DFT results

| crystal | symmetry | system | functional | remark | result | expt. |
|---|---|---|---|---|---|---|
| V₂TaSn | Cmcm | under biaxial strain of -1.5% in the (001) plane | BEEF-vdW | - | density of states within about 0.2 eV of the Fermi energy 0.932 states/eV per atom; ΔE vs. the undeformed cell 7.286 meV atom⁻¹; mean in-plane stress (negative in compression) -4.504 GPa | - |
| ordered Cd₀.₅Hg₀.₅BeTe₂ | P3m1 | - | PET-OMat-S (machine-learned potential) | without LO-TO splitting | maximum zone-center phonon frequency (no LO-TO splitting) 468 cm-1 | - |
| BaMg₀.₅Co₀.₅F₄ | P1 | random alloy | HSE06 | - | calculated band-gap energy 5.14 eV | - |
| TaN(101̄1) [P6̄2m] grown on tetragonal CuBSe₂(101) | - | - | r²SCAN+rVV10 | - | minimum interfacial distance 1.91 Å; interfacial dipole energy -0.55 eV | - |
| Y₂MoO₃(SeO₃)₃ | P1̄ | Mg(Y) defect, 2i Wyckoff site with reduced coordinates (0.27, 0.36, 0.49) | r²SCAN with HSE06 band edges | - | acceptor ionization energy (1-/0) 1.10 eV; E_CBM - E(1-/0) 3.09 eV | - |
| HfTa₃C₂As₂ | P3m1 | V(C)× defect (next to 6 Ta), supercell size: 32 atoms, reference: pure elements | r2SCAN | - | E_form 2.23 eV | - |
| cubic CdTe(100) contacted by cubic LaSb(100) | - | - | r²SCAN+rVV10 with HSE06 band edges | this method failed a lab check: a barrier's change between two metals on one substrate | φBn 0.732 eV; φBp 0.560 eV | - |
| sinoite (Si₂N₂O) | - | B(Si)–V(O) complex | r2SCAN | the host may rearrange around B_Si–v_O(-3); B_Si–v_O(-3) may not be converged; at or just beyond a band edge in HSE06 | E(3-/1-) - E_VBM 6.22 eV | - |
| LaCo₉Ga₄ | I4/mcm | - | r2SCAN | - | Ga quadrupolar coupling magnitude 20.3 MHz; max. NQR freq. (Ga) 10.4 MHz | - |
| Hf₃GeO₈ | P4̄3m | Al(Hf) defect | r²SCAN with HSE06 band edges | - | unpaired electron count at charge +1 0.00; unpaired electron count at charge 0 1; unpaired electron count at charge -1 0.00 | - |
| Mg₆InSn | P4/mmm | Tl(In) defect, on 1 of 8 sublattice sites | PBEsol | - | substitution energy E_sub 0.13 eV | - |
| Ba₂ScO₃F | I4mm | Sc(Ba) defect, Wyckoff position 2a at (0, 0, 0.28), chemical potentials most favourable to the defect | r²SCAN with HSE06 band edges | - | E_form at the VBM (q = +1) -1.77 eV; E_form at the VBM (q = 0) 2.38 eV; E_form at the VBM (q = -1) 7.96 eV; E_form at the VBM (q = -2) 13.10 eV; E_form at the VBM (q = -3) 18.46 eV | - |
| Ag₂MoO₂F₄ | C2/m | - | r²SCAN+rVV10 | - | hole effective mass at 21° from [101] 0.76 mₑ; b-axis hole mass mh,b 1.6 mₑ; hole effective mass at 18° from [101̄] 43 mₑ | - |
| Sc2AsSe | P4/mmm | - | r2SCAN | - | lattice constant a 3.870 Å; c 5.465 Å; crystal density 4.947 g/cm³; average nearest-neighbor distance 2.733 Å | - |
| Mg₃Pd₁₂Sn | P4/mmm | - | r2SCAN | - | density of states at the Fermi energy 0.78 per eV per atom | - |
| Tl₄Bi₂S₅ | Pnma | - | r²SCAN+rVV10 shifted to the HSE06 gap | - | calculated absorption onset energy minus bandgap 0.37 eV; optical absorption edge at 10 μm⁻¹ (direct transitions only) 2.16 eV; direct optical absorption coefficient α at λ = 589 nm 7.6 per μm; ideal solar cell efficiency for a 0.5 μm thick absorber with direct absorption only 22.3 % | - |
| monoclinic HfO₂ | P2₁/c | Se(O) defect, 4e site at (0.43, 0.17, 0.66), most favorable growth conditions for the defect | r²SCAN with HSE06 band edges | further charges may be stable | E_form at the VBM (q = +4) -3.97 eV; E_form at the VBM (q = +3) -2.30 eV; E_form at the VBM (q = +2) -1.05 eV; E_form at the VBM (q = +1) 1.33 eV; E_form at the VBM (q = 0) 3.29 eV; E_form at the VBM (q = -1) 8.96 eV | - |
| ordered CdTe₀.₅Se₀.₅ | R3m | T = 300 K | r²SCAN+rVV10 | - | phonon frequency below which 50% of the heat is carried for a grain size of 100 nm 34 cm-1; phonon frequency below which 90% of the heat is carried for a grain size of 100 nm 89 cm-1 | - |
| Nd₂Co(SO₄)₂(TeO₃)₂ | P1̄ | - | r²SCAN+U | - | mean Bader atomic volume of neodymium 16.2 Å³; mean Bader atomic volume of cobalt 8.9 Å³; mean Bader atomic volume of tellurium 20.0 Å³; mean Bader atomic volume of sulfur 3.5 Å³; mean Bader atomic volume of oxygen 15.4 Å³ | - |
| RhCuGa2 | I-4m2 | - | PBEsol | - | V/N 13.3 Å3/atom | - |
| (001)-oriented ordered CdTe₀.₂₅Se₀.₇₅ surface | Pmm2 | top layer half a layer of Cd, then TeSe, from the bulk band edges | r²SCAN+rVV10 | - | surface electron affinity (EA) 4.54 eV | - |
| Li₂ZnGeS₄ | Pmn2₁ | - | r2SCAN | - | crystal density 2.92 g/cm³; energy relative to competing phases 9 meV atom⁻¹; E_coh 3.57 eV atom⁻¹ | Li2ZnGeS4 (α, orthorhombic): density 2.922 g/cm³ (X-ray density) |
| RbAu(SeO₄)₂ | C2/m | - | r2SCAN | - | b-axis hole mass mh,b 1.8 mₑ; m* of holes at 12° from the normal to (100) 32 mₑ | - |
| tetragonal SnO(001) contacted by rhombohedral Bi(0001) | - | - | r²SCAN+rVV10 with HSE06 band edges | this method failed a lab check: a barrier's change between two metals on one substrate | φBn -0.13 eV; φBp 0.38 eV | - |